DFT results

HSE06 hybrid DFT run on Cl₆Cs₂NaTi, slab model of the (110) surface, slab thickness of about 11 Å (remark: doubtful) finished: calculated band gap = 1.99 eV
r2SCAN meta-GGA run on AsGe₃S₂Y₆ in #12 finished: formation energy from the elements = -1.56 eV atom⁻¹